Conduction electrons in tetragonal ZnBeSe2 (zinc beryllium selenide) (I-42d, No. 122) was studied in HSE06 with spin–orbit coupling, where its Seebeck coefficient at 300 K (doping 1e+18 per cm³) equals -408 μV/K, its Seebeck coefficient at 300 K (doping 1e+19 per cm³) equals -219 μV/K, its Seebeck coefficient at 300 K (doping 1e+20 per cm³) equals -80 μV/K and its Seebeck coefficient at 300 K (doping 1e+21 per cm³) equals -33 μV/K.
Electrons in Ag2CdGeTe2Se2 (C2) was studied in r²SCAN with spin–orbit coupling (remark: The undoped crystal's own electrons and holes change the coefficient by 10 μV/K or more up to 10¹⁸ per cm³ at 600 K and up to 10¹⁹ at 900 K, and the second set's often at heavier doping and lower temperature too. Those values hang on the gap, and on giving electrons and holes the same relaxation time. r2SCAN usually makes a gap too narrow. HSE06 gives these bands a gap of 0.67 eV), where its Seebeck coefficient at 300 K (doping 1e+18 per cm³) equals -182 μV/K, its Seebeck coefficient at 300 K (doping 1e+19 per cm³) equals -62 μV/K and its Seebeck coefficient at 300 K (doping 1e+20 per cm³) equals -53 μV/K.
Hole carriers in monoclinic GeS4Tl4 (Cc, No. 9) was studied in HSE06 with spin–orbit coupling, where its Seebeck coefficient at 300 K (doping 1e+18 per cm³) equals 672 μV/K, its Seebeck coefficient at 300 K (doping 1e+19 per cm³) equals 474 μV/K, its Seebeck coefficient at 300 K (doping 1e+20 per cm³) equals 275 μV/K and its Seebeck coefficient at 300 K (doping 1e+21 per cm³) equals 75 μV/K.
Hole carriers in triclinic AlAs2O7Rb (P-1, No. 2) was studied in r²SCAN with spin–orbit coupling (remark: The holes are so heavy that they may hop rather than move in bands, which the calculation assumes), where its Seebeck coefficient at 300 K (doping 1e+18 per cm³) equals 719 μV/K, its Seebeck coefficient at 300 K (doping 1e+19 per cm³) equals 521 μV/K, its Seebeck coefficient at 300 K (doping 1e+20 per cm³) equals 323 μV/K and its Seebeck coefficient at 300 K (doping 1e+21 per cm³) equals 130 μV/K.
Within r²SCAN with spin–orbit coupling, conduction electrons in spinel germanium nitride is found to have a Seebeck coefficient at 300 K (doping 1e+18 per cm³) of -462 μV/K, a Seebeck coefficient at 300 K (doping 1e+19 per cm³) of -273 μV/K, a Seebeck coefficient at 300 K (doping 1e+20 per cm³) of -116 μV/K and a Seebeck coefficient at 300 K (doping 1e+21 per cm³) of -29 μV/K.
Within HSE06 with spin–orbit coupling, hole carriers in tetragonal sodium tetrafluoroaurate (NaAuF4) (I4/mcm, No. 140) is found to have a Seebeck coefficient at 300 K (doping 1e+18 per cm³) of 755 μV/K, a Seebeck coefficient at 300 K (doping 1e+19 per cm³) of 557 μV/K, a Seebeck coefficient at 300 K (doping 1e+20 per cm³) of 362 μV/K and a Seebeck coefficient at 300 K (doping 1e+21 per cm³) of 186 μV/K.
Within r²SCAN with spin–orbit coupling, conduction electrons in beta-copper(I) iodide (P-3m1, No. 164) is found to have a Seebeck coefficient at 300 K (doping 1e+18 per cm³) of -319 μV/K, a Seebeck coefficient at 300 K (doping 1e+19 per cm³) of -141 μV/K and a Seebeck coefficient at 300 K (doping 1e+20 per cm³) of -39 μV/K.
Within r²SCAN with spin–orbit coupling, conduction electrons in tetragonal Ba2Ge2OS6Zn (P-42_1m, No. 113) is found to have a Seebeck coefficient at 300 K (doping 1e+18 per cm³) of -340 μV/K, a Seebeck coefficient at 300 K (doping 1e+19 per cm³) of -157 μV/K and a Seebeck coefficient at 300 K (doping 1e+20 per cm³) of -46 μV/K.
Within r²SCAN with spin–orbit coupling, conduction electrons in monoclinic AgInSeTe (Cc, No. 9) (remark: The undoped crystal's own electrons and holes change the coefficient by 10 μV/K or more up to 10¹⁸ per cm³ at 900 K, and the second set's often at heavier doping and lower temperature too. Those values hang on the gap, and on giving electrons and holes the same relaxation time. r2SCAN usually makes a gap too narrow. HSE06 gives these bands a gap of 0.81 eV) is found to have a Seebeck coefficient at 300 K (doping 1e+18 per cm³) of -159 μV/K and a Seebeck coefficient at 300 K (doping 1e+19 per cm³) of -53 μV/K.
Within r²SCAN with spin–orbit coupling, hole carriers in orthorhombic NbO4Sb (Pnna, No. 52) is found to have a Seebeck coefficient at 300 K (doping 1e+18 per cm³) of 686 μV/K, a Seebeck coefficient at 300 K (doping 1e+19 per cm³) of 487 μV/K, a Seebeck coefficient at 300 K (doping 1e+20 per cm³) of 290 μV/K and a Seebeck coefficient at 300 K (doping 1e+21 per cm³) of 99 μV/K.
Within r²SCAN with spin–orbit coupling, holes in Ba(ClO4)2·3H2O (P63/m) (remark: The holes are so heavy that they may hop rather than move in bands, which the calculation assumes) is found to have a Seebeck coefficient at 300 K (doping 1e+18 per cm³) of 781 μV/K, a Seebeck coefficient at 300 K (doping 1e+19 per cm³) of 583 μV/K, a Seebeck coefficient at 300 K (doping 1e+20 per cm³) of 384 μV/K and a Seebeck coefficient at 300 K (doping 1e+21 per cm³) of 187 μV/K.
Within r²SCAN with spin–orbit coupling, hole carriers in orthorhombic TaIrSi (tantalum iridium silicide) (Pnma, No. 62) (remark: The undoped crystal's own electrons and holes change the coefficient by 10 μV/K or more up to 10²¹ per cm³ at 300 K, up to 10²¹ at 600 K and up to 10²¹ at 900 K, and the second set's often at heavier doping and lower temperature too. Those values, of which some even have their sign reversed, hang on the overlap, and on giving electrons and holes the same relaxation time. HSE06 gives these bands no gap) is found to have a Seebeck coefficient at 300 K (doping 1e+18 per cm³) of 0 μV/K, a Seebeck coefficient at 300 K (doping 1e+19 per cm³) of 0 μV/K, a Seebeck coefficient at 300 K (doping 1e+20 per cm³) of 0 μV/K and a Seebeck coefficient at 300 K (doping 1e+21 per cm³) of 1 μV/K.